DFT results

formula, space group, system, functional, result
Gd3BiO3, C2/m, -, DFT (r2SCAN), density 8.81 g/cm³; energy above the convex hull of competing phases 8 meV atom⁻¹; E_coh per atom 6.23 eV atom⁻¹
Sb4Te3Se3, Cm, holes, HSE06 with spin–orbit coupling, maximum PF/τ at 300 K 18 ×10¹⁰ W/(m K² s); maximum PF/τ at 600 K 39 ×10¹⁰ W/(m K² s); maximum PF/τ at 900 K 54 ×10¹⁰ W/(m K² s)